Simulation summary

CaGa3Al [I4mm] / r2SCAN / cell volume V (Z = 2): 201.9 Å³
rhombohedral Al2Bi2BaO7 [R32] / HSE06 / cell volume V (hexagonal axes): 641.6 Å³ / number of formula units Z: 3
hexagonal WP [P-6m2] / PBEsol / cell volume V (Z = 1): 28.58 Å³ / volume per atom: 14.29 Å³
triclinic Se4SCl2 [P1] / r²SCAN+rVV10 / cell volume V: 190.5 Å³ / number of formula units Z: 1
Nb3VN4 [P-6m2] / r2SCAN / cell volume V: 82.48 Å³ / number of atoms in the cell: 8
ZrMn6Ga2Sn4 [P6/mmm] / r2SCAN / cell volume V: 233.5 Å³ / number of formula units Z: 1
monoclinic MoTi5N6 [C2/m] / r2SCAN / cell volume V (24 atoms): 229.2 Å³
orthorhombic YLi2Te2F [Cmmm] / BLYP / cell volume V (12 atoms): 341.0 Å³ / volume per atom: 28.41 Å³
tetragonal Ba2AgO4 [I4/mmm] / r2SCAN / cell volume V: 226.0 Å³ / number of atoms in the cell: 14
orthorhombic HfMnLaO5 [Pbam] / r²SCAN+U / cell volume V: 424.0 Å³ / number of formula units Z: 4
orthorhombic BeSiAs2 [Pca21] / r²SCAN+rVV10 / cell volume V: 601.0 Å³ / number of atoms in the cell: 32 / volume per atom: 18.78 Å³
orthorhombic perovskite NbRbO3 / PBEsol / cell volume V (Z = 2): 134.4 Å³